Simulation summary

## ZrSi on Si(111)
DFT-r2SCAN results
interface energy: 0.858 J/m²

## V₃Sn on top of BeTe(001)
DFT-r2SCAN results
interface energy: 1.08 J/m²

## TiSi₂ on top of CdS(0001̄)
DFT-r2SCAN results
interface energy: 0.74 J/m²

## TiPt₈ on top of ZnO(101̄0)
DFT-r2SCAN results
interface energy: 0.65 J/m²

## NbO on top of diamond(110)
DFT-r2SCAN results
interface energy: 3.48 J/m²

## Sr on top of GaSb(001)
DFT-r2SCAN results
interface energy: -3.10 J/m²

## Y₂In on top of 6H-SiC(0001̄)
DFT-r2SCAN results
interface energy: 1.17 J/m²

## Os on top of CdS(0001)
DFT-r2SCAN results
interface energy: 1.75 J/m²

## TiN on top of InAs(001)
DFT-r2SCAN results
interface energy: 1.71 J/m²

## Dy on top of AlGaN₂(101̄0)
DFT-r2SCAN results
interface energy: -2.24 J/m²

## Au on top of CdS(0001)
DFT-r2SCAN results
interface energy: 0.51 J/m²

## HfB₂ on top of Cd₂SeTe(001)
DFT-r2SCAN results
interface energy: 1.29 J/m²

## TiSi on AlP(001)
DFT-r2SCAN results
interface energy: 0.81 J/m²

## VB₂ on top of 6H-SiC(0001)
DFT-r2SCAN results
interface energy: 1.36 J/m²

## Mo₂N on top of SiGe(001)
DFT-r2SCAN results
interface energy: 1.10 J/m²

## Be₂Fe on top of GaN(0001)
DFT-r2SCAN results
interface energy: 1.05 J/m²

## Ti on top of AlGaN₂(101̄0)
DFT-r2SCAN results
interface energy: -1.55 J/m²

## La on top of ZnO(0001̄)
DFT-r2SCAN results
interface energy: -9.67 J/m²

## RuB₂ on top of SiGe(110)
DFT-r2SCAN results
interface energy: 1.03 J/m²

## V₃Sn on top of InGaAs₂(001)
DFT-r2SCAN results
interface energy: 0.25 J/m²

## NbNi3 on GaSb(110)
DFT-r2SCAN results
interface energy: 0.64 J/m²

## C49-TiSi2 on Si(111), with segregated Ge
DFT-r2SCAN results
interface energy: 1.37 J/m²

## Mg₂Au on top of SiGe(001)
DFT-r2SCAN results
interface energy: 0.67 J/m²

## ErSb on top of 6H-SiC(0001)
DFT-r2SCAN results
interface energy: 1.66 J/m²